First-principles data

Formula; Symmetry; Functional; Result
Sr7Al6ZrO18; R-3; r²SCAN; unit cell volume (hexagonal axes, 96 atoms) 1184 Å³
Cd2MnI6; P-31m; r2SCAN+rVV10; "volume of the unit cell 316.2 Å³; number of atoms in the cell 9; volume per atom 35.13 Å³"
CsAlS2; C2/c; r2SCAN+rVV10; "unit cell volume (16 atoms) 481.0 Å³; volume per atom 30.06 Å³"
titanyl nitrate; Cmc2_1; r2SCAN+U+rVV10; unit cell volume (40 atoms) 480.4 Å³